First-principles data

Formula	Symmetry	Theory	Result
Cu2Ag2Pt3	C2/m, no. 12	DFT (PBEsol)	unit-cell volume (Z = 2) 202.4 Å³
RbTe2O6	C2/m, no. 12	DFT (r2SCAN)	unit-cell volume 1063 Å³; number of atoms in the cell 72
Sc6TeO4	C2/m	HISS	unit-cell volume 320.8 Å³; number of formula units Z 2
MgP2O6	P-31m, no. 162	MS-PBEl	unit-cell volume (Z = 1) 79.87 Å³
Hg2K3	Immm, no. 71	DFT (r2SCAN)	unit-cell volume (10 atoms) 419.3 Å³
SrGeF6	R-3, no. 148	HSEsol+SOC	unit-cell volume (hexagonal axes) 414.6 Å³; number of formula units Z 3
AlBa3O4F	I4/mcm, no. 140	DFT (r2SCAN)	unit-cell volume (36 atoms) 600.9 Å³
CoIrMn2Ge2	P-6m2, no. 187	DFT (PBEsol)	unit-cell volume 77.04 Å³; number of formula units Z 1; volume per atom 12.84 Å³
AlGa4As5	Imm2, no. 44	DFT (r2SCAN)	unit-cell volume 455.6 Å³; number of atoms in the cell 20; volume per atom 22.78 Å³
InKCs2Br4	I4/mmm, no. 139	hybrid DFT (HSE06)	unit-cell volume 704.6 Å³; number of atoms in the cell 16
TaMoS3Se	P3m1	DFT (LDA)	unit-cell volume (Z = 1) 109.1 Å³
chalcopyrite AlAgTe2	-	DFT (PBE)	unit-cell volume (16 atoms) 502.7 Å³
ZnAuF3	P31m	DFT (r2SCAN)	unit-cell volume (15 atoms) 204.1 Å³; volume per atom 13.61 Å³
Cs5Cd2Tl11	Amm2	DFT (r2SCAN)	unit-cell volume (36 atoms) 1409 Å³
Ga2Zr6Sc3Ge6Te	Pmmn, no. 59	DFT (r2SCAN)	unit-cell volume 709.2 Å³; number of atoms in the cell 36
SrAuGe3	I4mm	DFT (LDA)	unit-cell volume (10 atoms) 207.2 Å³; volume per atom 20.72 Å³
epsilon-FeSi	P2_13, no. 198	DFT (r2SCAN)	unit-cell volume 87.84 Å³; number of atoms in the cell 8
Ca4AsCl5	C2/m	r2SCANh	unit-cell volume 562.8 Å³; number of atoms in the cell 20
SnSi7	R3, no. 146	GFN1-xTB (tight binding)	unit-cell volume (hexagonal axes) 492.6 Å³; number of formula units Z 3
Ga3In2N5	R3m, no. 160	GFN1-xTB (tight binding)	unit-cell volume (hexagonal axes) 433.8 Å³; number of formula units Z 3
CuCo4Se8	F-43m, no. 216	PET-OMat-S (machine-learned potential)	unit-cell volume 986.7 Å³; number of formula units Z 4; volume per atom 18.98 Å³
scheelite WSrO4	-	DFT (r2SCAN)	unit-cell volume (24 atoms) 352.0 Å³
TiMg2SiO6	R-3, no. 148	DFT (r2SCAN)	unit-cell volume (hexagonal axes, Z = 6) 570.0 Å³
α-ZrBaP2O8	C2/m, no. 12	SevenNet-0 (machine-learned potential)	unit-cell volume (Z = 2) 377.1 Å³